| Compound | Symmetry | System | Method | Result |
|---|---|---|---|---|
| Mn2AsP | #187 | - | r2SCAN + SOC | MAE -0.25 meV per magnetic atom |
| Ga2F3 | C2/m | - | r2SCAN meta-GGA | median optical transition energy 5.596 eV |
| MnGa2S4 | P-42m | - | r2SCAN meta-GGA | average on-site plus induced spin moment μs per Mn 5 μ_B |
| Mg4MnSe5 | #12 | - | r2SCAN meta-GGA | CBM effective mass 0.33 mₑ |
| SrMgCu2Si2 | #164 | - | DFT (PBEsol) | formation energy -0.32 eV/atom |
| Ta4Mo3 | C2/m | - | r2SCAN meta-GGA | worst-axis ρ0λ 13.1 ×10⁻¹⁶ Ω m² |
| CdSe2 | #58 | - | HSE06 hybrid DFT | computed minimum direct band gap 1.26 eV; computed band gap in the presence of spin-orbit coupling 0.83 eV |
| Cu3In3SiSe8 | P-4 | (102) surface, ending in Se over Cu and CuSiSe | r2SCAN+rVV10 | work function φ 5.05 eV |